{"compound": "Sc2AlN3", "space_group": "P-3m1", "system": "-0.5% biaxial strain in the (0001) plane", "method": "MACE-MPA-0 (machine-learned potential)", "energy relative to the unstrained structure [meV/atom]": 0.863, "mean in-plane stress (negative in compression) [GPa]": -2.658}
{"compound": "ZnCdMgO3", "space_group": "No. 156", "system": "-0.75% uniaxial strain along [1-100]", "method": "r2SCAN-L", "energy relative to the unstrained structure [meV/atom]": 0.246, "axial stress under uniaxial loading (tensile positive) [GPa]": -0.652}
{"compound": "InP", "system": "vacancy-assisted diffusion of substitutional Sc on In sites, 3- charge state", "method": "DFT (r2SCAN)", "energy barrier for three-dimensional migration [eV]": 1.61, "highest saddle-point energy for solute jumps [eV]": 0.77}
{"compound": "RhCoSrO6", "space_group": "No. 1", "method": "r2SCAN with spin–orbit coupling", "MAE per unit volume [MJ/m³]": 2.41, "magnetic anisotropy ΔE [meV per magnetic atom]": 0.88}
{"compound": "Cd2OS", "space_group": "No. 8", "system": "free holes", "method": "HSE06 with spin–orbit coupling", "thermopower S with 1e+18 carriers/cm³ at 600 K [μV/K]": 680, "thermopower S with 1e+19 carriers/cm³ at 600 K [μV/K]": 482, "thermopower S with 1e+20 carriers/cm³ at 600 K [μV/K]": 284, "thermopower S with 1e+21 carriers/cm³ at 600 K [μV/K]": 93}
{"compound": "Zr2CuGeSi3", "space_group": "Cmcm", "system": "(101) surface", "method": "DFT (r2SCAN)", "γ_surf [J/m2]": 1.80}
{"compound": "ZnCu2GeSe2S2", "space_group": "No. 42", "method": "DFT (r2SCAN)", "shear modulus G [GPa]": 33.3, "Young's modulus E [GPa]": 86.9, "Poisson's ratio ν": 0.31, "crystallographic density D_x [g/cm^3]": 5.04, "inverse volume compressibility [GPa]": 74.9, "Ranganathan–Ostoja-Starzewski anisotropy index": 0.80}
{"compound": "(21-30)-oriented VS surface", "space_group": "No. 194", "system": "top layer S, then 2 V, S and S", "method": "DFT (r2SCAN)", "shift of the outer S atoms toward the vacuum, relative to the slab midplane [Å]": -0.03}
{"compound": "AgCrSnSe3", "space_group": "Cmcm", "method": "DFT (r2SCAN)", "magnetic transition temperature from mean-field theory (MFT) [K]": 163, "width of the magnon spectrum [meV]": 52}
{"compound": "Pt4Pd3Ru", "space_group": "No. 139", "method": "DFT (r2SCAN)", "Ru spin moment magnitude (with SOC) [μB]": 1.68}
{"compound": "SiN2", "space_group": "No. 205", "system": "substitutional O on the N site", "method": "r2SCAN with HSE06 band edges", "emission FWHM at room temperature for electron capture in charge state 0 [eV]": 0.81}
{"compound": "Al5Mn2NaO12", "space_group": "No. 55", "method": "r2SCAN+U", "hull distance [meV/atom]": 0.0, "crystallographic density D_x [g/cm^3]": 3.89}
{"compound": "YScPdCu", "space_group": "F-43m", "method": "DFT (r2SCAN)", "incompressibility [GPa]": 95}
{"compound": "Sc4AuC2P", "space_group": "P-6m2", "method": "DFT (r2SCAN)", "average QTAIM charge of Sc [e]": 1.72, "average QTAIM charge of Au [e]": -0.97, "average QTAIM charge of C [e]": -2.16, "average QTAIM charge of P [e]": -1.57}
{"compound": "InPuSnBr6", "space_group": "P-31c", "method": "r2SCAN+rVV10", "hull distance [meV/atom]": 53, "E_coh [eV per atom]": 3.33, "crystallographic density D_x [g/cm^3]": 4.79, "formation energy E_f calculated with spin–orbit coupling (SOC) [eV per atom]": -1.239}
{"compound": "Ag2CaF8", "space_group": "No. 124", "method": "DFT (r2SCAN)", "hole effective mass m_h* in the (001) plane [mₑ]": 2.9, "hole mass parallel to the c-axis [mₑ]": 7.3}
{"compound": "CeCoO3", "space_group": "Cmcm", "method": "r2SCAN+U shifted to the HSE06 gap", "static refractive index n(0)": 2.53, "ion-clamped dielectric constant": 6.40, "index of refraction at 589 nm": 2.89, "double refraction at long wavelengths": 0.146, "birefringence at a wavelength of 589 nm": 0.191, "photon energy hν at the 1 per micron onset of direct absorption [eV]": 2.23}
{"compound": "GaEr4S2", "space_group": "No. 63", "method": "DFT (PBEsol)", "room-temperature resistivity [micro-ohm cm]": 79.8}
{"compound": "ZnSr2N2", "space_group": "No. 139", "method": "r2SCAN with spin–orbit coupling", "remark": "The undoped crystal's own electrons and holes change the coefficient by 10 μV/K or more up to 10¹⁸ per cm³ at 900 K, and the second set's often at heavier doping and lower temperature too. Those values hang on the gap, and on giving electrons and holes the same relaxation time. r2SCAN usually makes a gap too narrow. HSE06 gives these bands a gap of 1.64 eV", "intrinsic thermopower at 600 K with a scattering rate proportional to the density of states [μV/K]": -837, "intrinsic thermopower at 900 K with a scattering rate proportional to the density of states [μV/K]": -471}
{"compound": "(20-1)-oriented AgLaSrS3 surface", "space_group": "No. 12", "method": "DFT (r2SCAN)", "γ_surf [J/m2]": 0.62}
{"compound": "CaIn3Ga", "space_group": "C2/m", "method": "DFT (r2SCAN)", "plasma frequency ω_p [eV]": 5.08, "RMS Fermi velocity [×10⁵ m/s]": 8.29, "product of resistivity and mean free path [×10⁻¹⁶ Ω m²]": 17.0, "lowest plasma frequency ω_p [eV]": 3.45, "ħω_p (max) [eV]": 6.07, "ρ_0λ along the best axis [×10⁻¹⁶ Ω m²]": 12.7}
{"compound": "Ga2ZnTe3S", "space_group": "No. 1", "system": "conduction-band electrons", "method": "r2SCAN with spin–orbit coupling", "maximum S²σ/τ at room temperature for abs(S) ≥ 100 μV/K [×10¹⁰ W/(m K² s)]": 2.1, "maximum S²σ/τ at 600 K for abs(S) ≥ 100 μV/K [×10¹⁰ W/(m K² s)]": 19}
{"compound": "K2SeBr6", "space_group": "No. 128", "method": "r2SCAN+rVV10 shifted to the HSE06 gap", "calculated absorption onset relative to the band gap [eV]": 0.36, "photon energy hν at the 10 per micron onset of direct absorption [eV]": 2.97, "linear absorption coefficient (direct transitions, 589 nm) [per μm]": 0.00, "photovoltaic efficiency limit of a 0.5 μm film from direct optical transitions [%]": 5.6}
{"compound": "Mo5Si3 (101) (I4/mcm) on a Sr3SiO5 (110) (P4/ncc) substrate", "method": "r2SCAN+rVV10 with HSE06 band edges", "remark": "this method failed a lab check: a barrier's change between two metals on one substrate", "electron barrier height [eV]": 2.43, "hole barrier height [eV]": 3.18}